Formula	Space group	Case	Theory	Remark	Result
tetragonal Hf₅Zn₄In	P4/mmm	-	r2SCAN	-	theoretical band gap in the presence of spin-orbit coupling 0.00 eV
tetragonal BaNiPdSb₂	I-4m2	-	r2SCAN	-	number of 5s electrons per antimony atom in filled states 1.7; band center ε_5s − EF of occupied Sb states -9.77 eV; number of 5p electrons per antimony atom in filled states 3.8; band center ε_5p − EF of occupied Sb states -3.26 eV
Rh2PdSi	P4/mmm	-	r2SCAN	-	Bader volume averaged over Rh sites 15.2 Å3; Bader volume averaged over Pd sites 15.8 Å3; Bader volume averaged over Si sites 8.1 Å3
orthorhombic Sc₂ZrPd₄Ge₄	Immm	-	r2SCAN	-	average Bader charge of Sc 1.61 e; average Bader charge of Zr 1.59 e; average Bader charge of Pd -0.71 e; average Bader charge of Ge -0.49 e
orthorhombic Cr₅Al	Cmmm	-	r2SCAN	-	Vzz at the Al nucleus 0.47 ×10²¹ V/m²; electric field gradient asymmetry η at the aluminum nucleus 0.92; absolute value of eQV_zz/h at the aluminum nucleus 1.68 MHz; highest pure quadrupole resonance frequency of aluminum 0.450 MHz
Rb3ScF6	Fm-3m	electrons	r2SCAN+SOC	-	S (900 K, doping 1e+18 cm⁻³) -554 uV/K; S (900 K, doping 1e+19 cm⁻³) -358 uV/K; S (900 K, doping 1e+20 cm⁻³) -172 uV/K
LuSe2Br2	P-1	-	r2SCAN+rVV10	-	effective mass mn* for electrons 11° away from the c axis 3.0 m_e; me* at 6° from a 4.0 m_e; electron effective mass m* along a direction tilted 12° from the reciprocal axis b* 20 m_e
orthorhombic W₂O₃(PO₄)₂	Pnma	Sb atom occupying a W lattice site, 4c lattice site at (0.2, 0.25, 0.6) in reduced coordinates	r2SCAN with HSE06 band edges	-	zero-phonon transition energy for hole capture by the q = -1 defect 2.74 eV; lattice relaxation energy for hole capture by the -1 charge state 1.17 eV; average phonon energy ⟨ħω⟩ for hole trapping at a defect of charge -1 81 meV; Huang–Rhys factor (lower bound) for hole capture in the -1 charge state 14.4; classical hole capture barrier (q = -1) 0.52 eV; vertical emission energy for radiative hole capture by the -1 state 1.57 eV
FrNa2Cu3P2	R-3m	-	r2SCAN	-	V/N 23.6 Å³ per atom
BaLaO2Cl	P4mm	-	r2SCAN+rVV10 shifted to the HSE06 gap	-	static index of refraction (electronic only) 1.79; electronic dielectric constant 3.21; index of refraction at 589 nm 1.82; birefringence in the long-wavelength limit 0.049; double refraction for 589 nm light 0.052; reciprocal dispersive power 38
P63/mmc Cr2AlC(0001) on I4/mmm Ca4Bi2O(001)	-	-	r2SCAN+rVV10	-	minimum interfacial distance 2.85 Å; interfacial dipole 2.22 eV
hexagonal CaScGa	P6₃/mmc	-	PET-OMat-S (machine-learned potential)	-	wavenumber of the lowest-lying optical phonon at the Brillouin zone centre (negative if imaginary) 73.97 1/cm
tetragonal PrCuGa₃	I4mm	-	r2SCAN	-	modulus of rigidity (G) 50.5 GPa; E-modulus 128 GPa; ν 0.26; density 7.39 g/cm^3; bulk modulus (K) 89.8 GPa; Ranganathan–Ostoja-Starzewski anisotropy index 0.33
monoclinic TiSi₂O₆	C2/c	Si antisite on the Ti site	r2SCAN with HSE06 band edges	-	unpaired electron number in the q = +1 state 1; unpaired electron number in the q = 0 state 0.00
trigonal Tl₃CaMn₂Cl₉	P-3m1	-	r2SCAN+SOC	-	magnetic anisotropy constant K -0.0082 MJ/m³; magneto-crystalline anisotropy energy E_MCA -0.010 meV per magnetic atom
cubic LiZn (100) on orthorhombic Pd₃B (110)	-	-	r2SCAN+rVV10	-	work of separation 2.98 J/m^2; minimum interfacial distance 2.31 Å; work function difference (film minus the substrate) -1.35 eV
PdAg2	P-3m1	-	LDA	without LO-TO splitting	highest phonon wavenumber at q = 0 (without LO–TO splitting) 198 1/cm
rhombohedral MgZn₄Se₂Te₃	R3m	-	HSE06	-	theoretical direct band gap 1.573 eV
triclinic Sc₂V₃O₈	P-1	-	GW (G0W0 from r2SCAN)	-	theoretical Eg^dir 1.44 eV; theoretical band gap in the presence of spin-orbit coupling 1.43 eV; QP renormalization factor Z_VBM 0.63; quasiparticle renormalization factor Z at the CBM 0.65
monoclinic Cr₂F₅	C2/c	300 K	r2SCAN+U	-	phonon thermal conductivity along the a axis 2.2 W/(m K); κ_lat (b axis) 4.6 W/(m K); κ_lat (c axis) 4.6 W/(m K)
rhombohedral Ba₃Sr₃Cu₃Sn₃SbSe₁₆	R3c	temperature: 300	Boltzmann equation in PET-MAD, on a structure that the potential relaxed and DFT didn't	-	MLIP-BTE ⟨κ_lat⟩ at 300 K 0.57 W/(m K); maximum directional lattice thermal conductivity κ_lat at T = 300 K (BTE with MLIP force constants) 0.64 W/(m K); lattice thermal conductivity along the least conductive direction at 300 K (BTE, machine-learned potential) 0.54 W/(m K); ratio of largest to smallest principal lattice thermal conductivity at 300 K from the phonon Boltzmann equation with a machine-learnt potential 1.18; isotopically pure mean κL at 300 K (MLIP, BTE) 0.57 W/(m K); MLIP-predicted mean relative line width of the phonon modes at 300 K from the Peierls-Boltzmann equation 4.17 %
tetragonal Pt₉Cu₂In	P4/mmm	-	r2SCAN	-	theoretical band gap in the presence of spin-orbit coupling 0.00 eV
F-43m LiZnN(110) on R-3c Ga2O3(01-12)	-	-	r2SCAN+rVV10	-	work of separation 2.16 J/m^2; minimum interfacial distance 1.84 Å; interfacial dipole -1.23 eV
orthorhombic SrCu₂O₃	Cmmm	Mo atom occupying a Sr lattice site, 1 of 6 replaced	PBEsol	-	ΔE_sub 4.20 eV
orthorhombic Mg₂VRh₃	Cmmm	-	r2SCAN	-	imaginary part of the interband dielectric function at 3 eV 23; imaginary part of the interband dielectric function at 5 eV 6.8
monoclinic Sr₅Ga₆O₁₄	P2₁/c	300 K	r2SCAN	-	frequency below which phonons contribute 50% of κL in 100 nm grains 60 1/cm; frequency below which phonons contribute 90% of κL in 100 nm grains 291 1/cm
tetragonal CrCo₃Ni₄	I4/mmm	-	r2SCAN	-	plasma frequency ωp 4.14 eV; √⟨v_F²⟩ 3.14 ×10⁵ m/s; ρ0 × λ 10.6 ×10⁻¹⁶ Ω m²; minimum plasma energy ħω_p 3.59 eV; ħω_p (max) 4.39 eV; best-axis ρλ 9.31 ×10⁻¹⁶ Ω m²
melt-quenched amorphous 44ZrO₂-37GeO₂-19HfO₂ (mol%)	-	-	r2SCAN+rVV10	a learned potential made the glass	density 5.72 g/cm^3
rhombohedral Zn₅Al₉	R-3m	-	r2SCAN	-	density 4.38 g/cm^3; energy relative to competing phases 26 meV per atom; cohesive energy of the solid 2.81 eV atom⁻¹; DOS at the Fermi level 0.34 per eV per atom
tetragonal MgCd₂ZnS₄	P-42m	at the lattice parameters of MgCd₂ZnSe₄	PBEsol	-	single-crystal elastic constant C33 51.11 GPa; single-crystal elastic constant C44 28.64 GPa; VRH Poisson's ratio 0.225; polycrystalline longitudinal elastic wave velocity vl 4.194 km s⁻¹; polycrystalline shear wave velocity 2.498 km s⁻¹; Debye temperature (elastic) 277.4 K
Ca5AuSn4	P4/mmm	-	r2SCAN	-	reflection dip wavelength λ_dip 440 nm; reflectivity at the dip wavelength 38 %
monoclinic PdAl₃	P2₁/m	-	r2SCAN	-	average Bader charge of Pd -3.27 e; average Bader charge of Al 1.09 e